Computed values

Formula  Space group  Functional  Mass density [g/cm³]  Average nearest-neighbor distance [angstrom]  Unit cell dimension a [angstrom]  Lattice parameter c [angstrom]  d$_{min}$(Rh–any atom) [angstrom]
AgRhS$_2$  P3m1  HSE06  6.296  2.379  3.509  6.800  2.340